First-principles data

Formula  Space group  Theory  Result
BaPb  #11  GGA-PBEsol  unit cell volume (Z = 2) 160.2 Å³
MgPdPtAg  Pmmm  r²SCAN  conventional cell volume 63.08 Å³; number of atoms in the cell 4; volume per atom 15.77 Å³
NpSCl  #59  r2SCAN+rVV10  cell volume 153.2 Å³; number of atoms in the cell 6
InO  #139  SG4  unit cell volume 145.7 Å³; number of formula units Z 4
NbSn2Se3S3  Cm  HSE06+D3(BJ)  unit cell volume 406.0 Å³; number of formula units Z 2
HfZrTi2O8  P2  GGA-PBEsol  unit-cell volume 134.3 Å³; number of formula units Z 1
CoSi  C2/m  HSE  volume of the unit cell (16 atoms) 181.2 Å³
CsBa3(N3)Te3  P2/m  r²SCAN  cell volume V (10 atoms) 365.9 Å³
rock-salt TaC  Fm-3m  optB88-vdW  conventional cell volume 88.93 Å³; number of formula units Z 4
Li₃AgGa₂Al₃  #189  r²SCAN  unit-cell volume (Z = 1) 143.9 Å³
ZnO  #129  DFT-LDA  unit-cell volume 44.53 Å³; number of formula units Z 2
rock-salt ZrC  -  PET-OMAD-S (machine-learned potential)  cell volume V (Z = 4) 101.7 Å³
PbZrSe₃  #221  GGA-PBEsol  conventional cell volume 137.7 Å³; number of atoms in the cell 5
antiferrodistortive EuTiO₃  -  DFT-LDA  unit cell volume 224.2 Å³; number of atoms in the cell 20; volume per atom 11.21 Å³
Zn₃STe₂  #186  GGA-PBEsol  volume of the unit cell 299.2 Å³; number of formula units Z 2
A15 V₃Sn  -  GGA-PBEsol  volume of the conventional unit cell (Z = 2) 117.6 Å³